Simulation summary

At the r2SCAN level, W in place of Ni at the interface of NiSi2(110) on Si(110) (0.8×10¹⁴ per cm²) (remark: another sort of site lies lower; a nearly equal site gives another shift; an idealized interface; this method failed its lab check) shows a segregation energy (from the interior of NiSi2) of 0.37 eV and a shift of the electron barrier (doped less clean) of 0.05 eV.